Simulation summary

At the DFT-r2SCAN level, the Th-Ag compound Th2Ag (I4/mcm) shows a field gradient Vzz (Th) of -37.5 ×10²¹ V/m², a field gradient's asymmetry (Th) of 0.00, a quadrupole coupling size (Th) of 2824 MHz and a highest NQR line (Th) of 847 MHz.